Calculated properties

At the DFT-HSE06 level, CaPtO3 (space group Pnma, no. 62) shows a calculated min. direct gap of 2.19 eV, a calculated band gap including spin-orbit coupling of 2.06 eV and a calculated direct gap Eg,dir with spin-orbit coupling included of 2.06 eV.

According to r2SCAN+rVV10, the SiSeS (010) surface (space group Ima2, no. 46) (Se termination above S) has a surface energy σ of 0.11 J m-2.

According to r2SCAN+rVV10, C12H12N4O3 (space group P-1, no. 2) has a single-crystal elastic constant C45 of -6.0 GPa, a single-crystal elastic constant C46 of 6.6 GPa and a single-crystal elastic constant C56 of -4.9 GPa.

At the DFT-r2SCAN level, cobalt monoboride (space group Cmcm, no. 63) shows a rigidity modulus of 163 GPa, an elastic modulus of 414 GPa, a Poisson's coefficient ν of 0.27, a ρ of 7.58 g/cm3, a B of 299 GPa and an AU of 0.33. When CoB (Pnma) is measured, the density is 7.32 g/cm³ (theoretical density).